DFT results

## amorphous C46Si35B11N8 at 2.866 g/cm³
r2SCAN+rVV10 results
remark: a learned potential made the glass
phonon heat capacity C_v(500 K) in the harmonic approximation: 1.07 J/(g K)
phonon heat capacity C_v(600 K) in the harmonic approximation: 1.16 J/(g K)

## amorphous In0.94Zn0.06O1.47
r2SCAN+rVV10 results
remark: a learned potential made the glass
phonon heat capacity C_v(100 K) in the harmonic approximation: 0.168 J/(g K)
phonon heat capacity C_v(150 K) in the harmonic approximation: 0.242 J/(g K)
phonon heat capacity C_v(200 K) in the harmonic approximation: 0.297 J/(g K)
phonon heat capacity C_v(250 K) in the harmonic approximation: 0.337 J/(g K)
phonon heat capacity C_v(300 K) in the harmonic approximation: 0.364 J/(g K)
phonon heat capacity C_v(400 K) in the harmonic approximation: 0.398 J/(g K)